Calculated properties

When HgSO4 (mercury(II) sulfate) (Pmn21) is calculated with HSE06+BSE, the refractive index at λ = 589 nm from the Bethe–Salpeter equation is 1.986. Experiment gives HgSO4 (Pmn21) a refractive index of 1.81 (at 589 nm, middle principal value). When AlIn2GaO6 (P-6m2) is calculated with HSE06+BSE, the refractive index at λ = 589 nm from the Bethe–Salpeter equation is 2.038. When LiCaCoH6 (F-43m) (-1% biaxial strain in the (110) plane) is calculated with HSE06+BSE, the refractive index at λ = 589 nm from the Bethe–Salpeter equation is 2.060. We ran HSE06+BSE on 2H-silver aluminium oxide (+1.12% shear strain between [11-20] and [0001]) and found that its refractive index at λ = 589 nm from the Bethe–Salpeter equation is 2.480. When RhC6N6H3 (P-31m) is calculated with HSE06+BSE, the refractive index at λ = 589 nm from the Bethe–Salpeter equation is 1.767. When Sc2InAl3N6 (P3m1) is calculated with HSE06+BSE, the refractive index at λ = 589 nm from the Bethe–Salpeter equation is 2.706. We ran G0W0+BSE on B3 beryllium monosulfide (-1% biaxial strain in the (111) plane) and found that its refractive index at λ = 589 nm from the Bethe–Salpeter equation is 2.423. When MgCdS2 (P-4m2) is calculated with HSE06+BSE, the refractive index at λ = 589 nm from the Bethe–Salpeter equation is 2.444.